r²SCAN predicts that SrTl4 (I4/m, no. 87) has a unit cell volume (Z = 2) of 305.1 Å³. PBEsol gives Ba2CaTeO6 (Fm-3m) a unit cell volume of 592.1 Å³ and a number of formula units Z of 4. r²SCAN gives AgLi4NBr2 (R-3m) a volume of the unit cell (hexagonal axes, Z = 3) of 390.9 Å³. PBEsol gives Pb2Rh3Se2 (R-3m, no. 166) a unit cell volume (hexagonal axes) of 409.4 Å³ and a number of formula units Z of 3. PBEsol gives AsSbY2 (P-6m2, no. 187) a cell volume V of 425.3 Å³ and a number of formula units Z of 4. MACE-MPA-0 (machine-learned potential) predicts that B4NP3 (P3m1, no. 156) has a unit cell volume of 82.96 Å³, a number of atoms in the cell of 8 and a volume per atom of 10.37 Å³. LDA predicts that Au3PSe4 (I-42m) has a unit cell volume of 376.2 Å³ and a number of formula units Z of 2. r²SCAN predicts that Au2Zn7 (P-3m1, no. 164) has a unit cell volume (Z = 1) of 133.1 Å³. PBE gives In2ScAlO6 (Cm) a cell volume (20 atoms) of 244.1 Å³. MACE-MPA-0 (machine-learned potential) gives ordered LiTa0.5Nb0.5Se3 (R3, no. 146) a unit cell volume (hexagonal axes) of 694.0 Å³ and a number of atoms in the cell of 30. r2SCAN+D3(BJ) gives potassium monosilicide (P3m1, no. 156) a unit cell volume (4 atoms) of 133.4 Å³. rMS-RPBEl gives WY2 (I4/mmm, no. 139) a unit cell volume of 159.8 Å³ and a number of atoms in the cell of 6.